Simulation summary

Crystal & Space group & Method & Remark & Bulk over shear modulus & Longitudinal sound speed [km/s] & Transverse sound speed [km/s] & Mean sound speed [km/s] & Debye temperature [K] & Minimum lattice thermal conductivity [W/(m K)] \\
\hline
Ba$_{2}$Rh$_{5}$Ga$_{4}$ & Fmmm & DFT (r2SCAN) & metallic, and in good metals electrons carry most of the heat & 2.43 & 4.30 & 2.22 & 2.48 & 273 & 0.66 \\